First-principles data

1. Mo₃₆N₁₉ in Cm, #8: r2SCAN volume of the conventional unit cell (110 atoms) 1304 Å³
2. Zr₁₁VO₂₄ in P1, #1: r2SCAN+U volume of the unit cell (Z = 1) 421.6 Å³
3. Li₆BaSnO₆ in R3̄m, #166: PBE unit cell volume (hexagonal axes, 42 atoms) 446.5 Å³
4. Ba₇Bi₃O₂ in I4/mmm, #139: r2SCAN+rVV10 unit cell volume (Z = 2) 839.0 Å³